Calculated properties

* Ti4TaCo3 (P4/mmm): PBEsol lowest zone-centre optic mode frequency (negative when imaginary) 68.11 1/cm
* Mg2Pt3Al5 (Cmc21, no. 36): r²SCAN width of the photon-energy range with hyperbolic dispersion 0.00 eV, mean imaginary dielectric constant ε₂ due to interband transitions at wavelengths of 800 to 2500 nm 56
* (C6H8N4)Cl2 (C2/m, no. 12): r²SCAN+rVV10 B/G ratio 2.74, speed of sound (longitudinal) 3.84 km s⁻¹, S-wave velocity VS 1.90 km s⁻¹, mean sound speed 2.13 km s⁻¹, θD 286 K, κL,min 0.86 W m-1 K-1
* Li3AgNp2S6 (C2/m, no. 12): r²SCAN shifted to the HSE06 gap refractive index at 29° from [001] at a wavelength of 589 nm 2.63, refractive index along the b axis at 589 nm 2.66, refractive index n at 14° from [100] (λ = 589 nm) 2.76
* NiAu7 (Fm-3m, no. 225), Ag on the Au site (Ag_Au) (next to 10 Au and 2 Ni), 1-in-28 replacement: r²SCAN+SOC (remark: doubtful) electronic density of states near the Fermi level (within about 0.4 eV) 0.468 states/eV per atom
* LaFeN3 (C2/m, no. 12): r²SCAN electron effective mass at 22° from the c axis 2.4 m₀, electron effective mass at 4° from [101] 3.0 m₀, effective mass of electrons along the crystallographic b axis 3.1 m₀
* SrNiAl9 (P63/mmc, no. 194): r²SCAN theoretical band-gap energy 0.00 eV
* delta-titanium nitride, dilute solid solution of rhodium: r²SCAN (remark: it replaces Ti) dissolution enthalpy under solute-saturated conditions 3.02 eV, solute-induced volume change 1.8 Å³ per solute atom
* NaTl2AsCl6 (R-3, no. 148): r²SCAN+rVV10 magnitude of the Cl quadrupole coupling constant 24.2 MHz, highest NQR transition frequency for Cl 12.1 MHz
* Ru3Al2Si4 (Cmcm): PBEsol+DMFT at 600 K with a fixed double counting proportion of states on the magnetic ions at the poorer edge of the DMFT band gap, defined as 0 if the gap is absent or set by a broad band 0.00 %
* Rh2FeSi (I4/mmm, no. 139): r²SCAN g(EF) 0.27 per eV per atom
* NiPt (P2/m, no. 10): r²SCAN minimum nickel–platinum bond distance d_min 2.55 angstrom
* C14 ZrAl2 (P63/mmc): r²SCAN electron-phonon resistivity at 300 K 35.0 μΩ·cm
* BaSr8As6 (R-3): r²SCAN+rVV10 shifted to the HSE06 gap real part of the refractive index at 589 nm with the electric field perpendicular to c 3.77, c-axis refractive index at 589 nm 3.30
* InGa5AsSb5 (P3m1), +2.4% uniaxial strain along [0001], other dimensions held: r²SCAN (remark: doubtful: the gap is so narrow that the bands may be crossed or inverted) theoretical band-gap energy 0.03 eV
* Al2Ge2O7 (C2/c), Al 2p core level, reference: aluminium, in space group 225: r²SCAN binding energy relative to the valence band maximum 72.14 eV, BE shift -0.56 eV, initial-state core-level shift -3.15 eV, final-state relaxation component of ΔBE 2.59 eV